Simulation summary

Task: estimate the DFT-r2SCAN result for LiMgPdSn-type VFeCoSi.
Answer: energy of the cheapest swap of two unlike atoms 0.01 eV

Q: What does DFT-r2SCAN give for Y2PtSn6 in No. 65 (elements: metals)?
A: The energy of the cheapest swap of two unlike atoms is 1.87 eV.

Q: What does DFT-r2SCAN give for Nd2Fe4Rh13 in No. 160?
A: The energy of the cheapest swap of two unlike atoms is 0.14 eV.